{"compound": "perovskite YGaO₃", "space_group": "Pnma", "system": "Si atom occupying a Ga lattice site (SiGa)", "method": "DD-RSH-CAM", "trap level Et − Ev (+/0) [eV]": 6.98, "trap depth Ec − Et (+/0) [eV]": 0.02}
{"compound": "Tb₆CoTe₂", "space_group": "Pmc2₁", "system": "(001) surface, outermost layer half a plane of Tb, subsurface Tb and Tb", "method": "r²SCAN+rVV10", "vacuum work function [eV]": 3.20}
{"compound": "Al₀.₂₅Hf₀.₁₂₅O₀.₆₂₅ glass", "system": "In atom occupying a Hf site (InHf), ⟨…⟩ over sites", "method": "r2SCAN", "remark": "the same calculation in HSE06 failed its lab check; a learned potential made the glass", "trap level Et − Ev (0/−) [eV]": 0.47, "trap level Et − Ev (−/2−) [eV]": 4.42, "trap level Et − Ev (2−/3−) [eV]": 3.28, "trap level Et − Ev (−/3−) [eV]": 3.85}
{"compound": "BaCrSn₂Cl₈", "space_group": "P-1", "method": "r²SCAN+U+rVV10", "heat of formation [eV atom⁻¹]": -1.56}
{"compound": "ZrO₂-HfO₂-Ta₂O₅ glass (29.4 mol% HfO₂ and 13 mol% Ta₂O₅, balance ZrO₂)", "method": "r²SCAN+rVV10", "remark": "a learned potential made the glass", "mass density (ρ) [g/cm3]": 7.239, "Young's modulus [GPa]": 131.243, "average cation CN": 6.422, "mean bond length ⟨d⟩ [Å]": 2.097, "formation energy E_f [eV atom⁻¹]": -3.521}
{"compound": "Ba₆SrZr(BO₃)₆", "space_group": "R-3", "system": "(11-20) surface, outermost layer half a plane of Ba₂O₂, subsurface Ba, from the bulk band edges", "method": "r2SCAN", "surface EA [eV]": -0.80}
{"compound": "CaIr2", "space_group": "P63/mmc", "method": "r2SCAN", "heat of formation [eV atom⁻¹]": -0.55}
{"compound": "orthorhombic MnNiGe", "space_group": "Pnma", "method": "r2SCAN", "Mn 3d PDOS at EF (states/eV/Mn atom)": 0.50, "Ni 3d PDOS at EF (states/eV/Ni atom)": 0.43, "Ge 4s PDOS at EF (states/eV/Ge atom)": 0.036, "Ge 4p PDOS at EF (states/eV/Ge atom)": 0.29}
{"compound": "cubic BeS(110) on orthorhombic K₂PtS₂(001), lattice match 3", "method": "r²SCAN+rVV10", "work per unit area to separate the interface into two free surfaces [J/m^2]": 0.258, "d_min (film–substrate) [Å]": 3.27, "potential step due to the interface dipole [eV]": 1.36}
{"compound": "Sr₃CoScO₆", "space_group": "R-3c", "system": "300 K", "method": "r²SCAN+U", "κ-weighted median phonon group velocity for transport along the most conductive direction [km/s]": 3.0, "median lifetime of heat-carrying phonons along the direction of highest thermal conductivity [ps]": 4.5}
{"compound": "tetragonal YPO₄", "system": "Ho atom occupying an Y lattice site (HoY), optimal growth conditions for forming the defect", "method": "r²SCAN with HSE06 band edges", "defect formation energy at the valence band maximum (q = 0) [eV]": 0.13}
{"compound": "ScYTl₂Te₃S", "space_group": "Pm", "method": "PET-MAD-S 1.6 (machine-learned potential)", "minimum optical phonon frequency ω_min at the Γ point (imaginary modes negative) [cm^-1]": 28.86}
{"compound": "Sc2SnC", "space_group": "P63/mmc", "system": "119Sn Mössbauer spectrum", "method": "r2SCAN", "Sn IS vs. CaSnO₃ or SnO₂ [mm/s]": 2.22, "quadrupole splitting ΔEQ of Sn [mm/s]": 3.07, "Vzz(Sn) [×10²¹ V/m²]": -37.1, "EFG asymmetry (Sn)": 0.00}
{"compound": "RbSrIrH₆", "space_group": "F-43m", "method": "SevenNet-l3i5 (machine-learned potential)", "heat of formation [eV atom⁻¹]": -0.48}
{"compound": "Ba₂LuO₃F", "space_group": "P4/nmm", "method": "PBEsol", "bulk modulus [GPa]": 89}
{"compound": "NaInSn2", "space_group": "P212121", "method": "r²SCAN+rVV10", "mean atomic volume [Å³/atom]": 29.5}
{"compound": "trigonal HfS₂(0001) on apatite Ca₅P₃O₁₂F(0001)", "method": "r²SCAN+rVV10 with HSE06 band edges", "barrier height for holes going from HfS₂ to Ca₅P₃O₁₂F [eV]": 0.627, "barrier height for electrons going from Ca₅P₃O₁₂F to HfS₂ [eV]": -5.07}
{"compound": "YPt₆Sn", "space_group": "P4/mmm", "method": "r2SCAN", "number of 5p electrons per tin atom in filled states": 2.5, "band center ε_5p − EF of occupied Sn states [eV]": -5.27}
{"compound": "KBaPS₄", "space_group": "Pnma", "method": "r²SCAN+rVV10", "number of 3p electrons per potassium atom in filled states": 6.0, "K 3p-band center vs. VBM (occupied states) [eV]": -13.31, "number of 5p electrons per barium atom in filled states": 6.0, "Ba 5p-band center vs. VBM (occupied states) [eV]": -11.90, "number of 3p electrons per phosphorus atom in filled states": 2.8, "number of 3p electrons per sulfur atom in filled states": 4.9}
{"compound": "Nb₆Cr₅Al", "space_group": "Immm", "method": "r2SCAN", "elastic constant C11 [GPa]": 240, "elastic constant C22 [GPa]": 267, "elastic constant C33 [GPa]": 241}
{"compound": "amorphous Al35Mg29Ta24Si12 oxide", "method": "r2SCAN", "remark": "a learned potential made the glass", "energy of formation [eV atom⁻¹]": -3.006}
{"compound": "Fe₄Ni₅", "space_group": "I4/mmm", "method": "MS0", "DOS near EF (about ±0.2 eV) [states/eV per atom]": 0.653, "spin polarisation of the electronic states near the Fermi level [%]": -56.30, "largest local spin magnetic moment μ_spin [μ_B]": 2.898}
{"compound": "K₂NiAs₂", "space_group": "Cmcm", "method": "r²SCAN+rVV10", "Vzz(Ni) [×10²¹ V/m²]": -6.47, "EFG asymmetry (Ni)": 0.02, "Ni quadrupolar coupling constant CQ (absolute value) [MHz]": 25.4, "position of the highest-frequency peak in the nickel NQR spectrum [MHz]": 12.7, "Vzz(As) [×10²¹ V/m²]": 18.6, "EFG asymmetry (As)": 0.05}
{"compound": "SrZnPF", "space_group": "P4/nmm", "method": "r2SCAN", "B/G": 1.71, "longitudinal speed of sound [km/s]": 5.01, "speed of sound (transverse waves) [km/s]": 2.87, "average sound velocity [km/s]": 3.19, "θ_Debye [K]": 361, "κ_min [W/(m K)]": 0.87}
{"compound": "Bi₂(SeO₃)₂(SeO₄)", "space_group": "C2/c", "method": "r2SCAN", "frequency of the most intense Raman mode [cm^-1]": 851, "integrated intensity of the strongest Raman line as a percentage of the total": 11, "Raman scattering efficiency S of the strongest mode [×10⁻⁹ per cm per sr]": 190, "summed Raman efficiency ΣS_i (all peaks) [×10⁻⁹ per cm per sr]": 1700, "average high-frequency dielectric constant ε∞": 4.02}
{"compound": "LiCl₂", "space_group": "P-1", "method": "PBEsol", "remark": "without LO-TO splitting", "highest optical phonon frequency at Γ [cm^-1]": 441}
{"compound": "SrBiO₂Cl", "space_group": "Cmcm", "system": "p-type transport", "method": "r²SCAN + spin-orbit coupling", "maximum S²σ/τ at 300 K [×10¹⁰ W/(m K² s)]": 13, "maximum S²σ/τ at 600 K [×10¹⁰ W/(m K² s)]": 22, "maximum S²σ/τ at 900 K [×10¹⁰ W/(m K² s)]": 29}
{"compound": "Ca₂Mn₂P₂N", "space_group": "C2/m", "method": "r2SCAN", "Vzz(Ca) [×10²¹ V/m²]": 1.41, "EFG asymmetry (Ca)": 0.54, "Ca quadrupolar coupling constant CQ (absolute value) [MHz]": 1.39, "position of the highest-frequency peak in the calcium NQR spectrum [MHz]": 0.288, "Vzz(Mn) [×10²¹ V/m²]": -4.80, "EFG asymmetry (Mn)": 0.71}
{"compound": "cubic GaSb(110) on tetragonal Cu₂ZnGeSe₄(101)", "method": "r²SCAN+rVV10 with HSE06 band edges", "barrier height for holes going from GaSb to Cu₂ZnGeSe₄ [eV]": 0.76, "barrier height for electrons going from Cu₂ZnGeSe₄ to GaSb [eV]": 0.58}
{"compound": "La₄RhPd", "space_group": "P4/mcc", "method": "r2SCAN", "cell parameter a [Å]": 7.208, "lattice constant c [Å]": 6.657}
{"compound": "NaAsBr₄", "space_group": "C2/c", "method": "r²SCAN+rVV10", "effective electron mass along c* [mₑ]": 0.65, "me* along b [mₑ]": 3.1, "electron mass parallel to the a-axis [mₑ]": 3.6}
{"compound": "LiSrAl₃N₄", "space_group": "P-1", "system": "electron transport", "method": "r²SCAN + spin-orbit coupling", "Seebeck coefficient S at T = 900 K and doping concentration 1e+18 cm⁻³ [μV/K]": -679, "Seebeck coefficient S at T = 900 K and doping concentration 1e+19 cm⁻³ [μV/K]": -481, "Seebeck coefficient S at T = 900 K and doping concentration 1e+20 cm⁻³ [μV/K]": -290, "Seebeck coefficient S at T = 900 K and doping concentration 1e+21 cm⁻³ [μV/K]": -114}